Calculated properties

Mg<sub>3</sub>Zn<sub>11</sub> in Immm, orthorhombic
functional: r²SCAN
reflection dip wavelength λ<sub>dip</sub>: 660 nm
reflectance at the dip minimum: 74 %

TiTeSe in P2/m, monoclinic
functional: r2SCAN+rVV10
reflection dip wavelength λ<sub>dip</sub>: 450 nm
reflectance at the dip minimum: 33 %

Ca<sub>3</sub>Ir<sub>4</sub>Ge<sub>4</sub> in I-43m, cubic
functional: r²SCAN
reflection dip wavelength λ<sub>dip</sub>: 430 nm
reflectance at the dip minimum: 31 %

La<sub>2</sub>MgPt<sub>3</sub>Ga<sub>4</sub> in P-4m2, tetragonal
functional: r²SCAN
reflection dip wavelength λ<sub>dip</sub>: 390 nm
reflectance at the dip minimum: 37 %

MgInSi in P2<sub>1</sub>/m, monoclinic
functional: r²SCAN
reflection dip wavelength λ<sub>dip</sub>: 500 nm
reflectance at the dip minimum: 52 %

NiMnSe<sub>2</sub> in P4/mmm, tetragonal
functional: r2SCAN+rVV10
reflection dip wavelength λ<sub>dip</sub>: 410 nm
reflectance at the dip minimum: 31 %

Co<sub>2</sub>NiZnN in P4/mmm, tetragonal
functional: r²SCAN
reflection dip wavelength λ<sub>dip</sub>: 430 nm
reflectance at the dip minimum: 36 %

MgAg<sub>4</sub>Zn<sub>8</sub> in Pmm2, orthorhombic
functional: r²SCAN
reflection dip wavelength λ<sub>dip</sub>: 540 nm
reflectance at the dip minimum: 62 %

Cu3SeS in P63mc
functional: r²SCAN
reflection dip wavelength λ<sub>dip</sub>: 700 nm
reflectance at the dip minimum: 5 %

L21 InAu<sub>2</sub>Ce
functional: r²SCAN
reflection dip wavelength λ<sub>dip</sub>: 440 nm
reflectance at the dip minimum: 40 %

Mg<sub>3</sub>ZrCu<sub>4</sub> in R-3m, rhombohedral
functional: r²SCAN
reflection dip wavelength λ<sub>dip</sub>: 390 nm
reflectance at the dip minimum: 48 %

YNbSi in I4/mmm, tetragonal
functional: r²SCAN
reflection dip wavelength λ<sub>dip</sub>: 650 nm
reflectance at the dip minimum: 48 %

AuTiS2 in R-3m
functional: r²SCAN
reflection dip wavelength λ<sub>dip</sub>: 440 nm
reflectance at the dip minimum: 26 %

Hg in R-3m, rhombohedral
functional: r²SCAN
reflection dip wavelength λ<sub>dip</sub>: 630 nm
reflectance at the dip minimum: 34 %

Sc<sub>2</sub>SeS in R-3m, rhombohedral
functional: r²SCAN
reflection dip wavelength λ<sub>dip</sub>: 420 nm
reflectance at the dip minimum: 9 %

HfSi<sub>2</sub> in P6<sub>2</sub>22, hexagonal
functional: r²SCAN
reflection dip wavelength λ<sub>dip</sub>: 660 nm
reflectance at the dip minimum: 50 %

B2 UBi
functional: r2SCAN+rVV10
reflection dip wavelength λ<sub>dip</sub>: 690 nm
reflectance at the dip minimum: 47 %

CuAgSn in F-43m, cubic
functional: r²SCAN
reflection dip wavelength λ<sub>dip</sub>: 470 nm
reflectance at the dip minimum: 43 %

MnPdPt<sub>2</sub> in P4/mmm, tetragonal
functional: r²SCAN
reflection dip wavelength λ<sub>dip</sub>: 600 nm
reflectance at the dip minimum: 58 %

Mg<sub>4</sub>Ir<sub>7</sub>Si<sub>6</sub> in Im-3m, cubic
functional: r²SCAN
reflection dip wavelength λ<sub>dip</sub>: 490 nm
reflectance at the dip minimum: 36 %

MoMnPt2 in P4/mmm
functional: r²SCAN
reflection dip wavelength λ<sub>dip</sub>: 580 nm
reflectance at the dip minimum: 60 %

Sr<sub>2</sub>Zn<sub>3</sub>Ge in Fmmm, orthorhombic
functional: r²SCAN
reflection dip wavelength λ<sub>dip</sub>: 440 nm
reflectance at the dip minimum: 29 %

LaMgCu<sub>2</sub>Zn in I-4m2, tetragonal
functional: r²SCAN
reflection dip wavelength λ<sub>dip</sub>: 650 nm
reflectance at the dip minimum: 61 %

Sc<sub>2</sub>PtIn<sub>8</sub> in P4/mmm, tetragonal
functional: r²SCAN
reflection dip wavelength λ<sub>dip</sub>: 410 nm
reflectance at the dip minimum: 58 %

BaAgBi3 in Pmn21
functional: r2SCAN+rVV10
reflection dip wavelength λ<sub>dip</sub>: 400 nm
reflectance at the dip minimum: 47 %

CaRhGe<sub>3</sub> in Cmmm, orthorhombic
functional: r²SCAN
reflection dip wavelength λ<sub>dip</sub>: 520 nm
reflectance at the dip minimum: 38 %

La<sub>5</sub>Pt<sub>3</sub> in P6<sub>3</sub>/mcm, hexagonal
functional: r²SCAN
reflection dip wavelength λ<sub>dip</sub>: 430 nm
reflectance at the dip minimum: 34 %

Sc3Pt4Ge4 in Immm
functional: r²SCAN
reflection dip wavelength λ<sub>dip</sub>: 470 nm
reflectance at the dip minimum: 44 %

Sr<sub>3</sub>Ge<sub>4</sub>Si<sub>2</sub> in C2/m, monoclinic
functional: r²SCAN
reflection dip wavelength λ<sub>dip</sub>: 580 nm
reflectance at the dip minimum: 38 %

BaZn<sub>12</sub> in I4/mmm, tetragonal
functional: r²SCAN
reflection dip wavelength λ<sub>dip</sub>: 700 nm
reflectance at the dip minimum: 72 %

LaNb<sub>2</sub>O<sub>6</sub> in C2/m, monoclinic
functional: r²SCAN
reflection dip wavelength λ<sub>dip</sub>: 450 nm
reflectance at the dip minimum: 9 %

Ti<sub>3</sub>GaN in P4/mbm, tetragonal
functional: r²SCAN
reflection dip wavelength λ<sub>dip</sub>: 390 nm
reflectance at the dip minimum: 43 %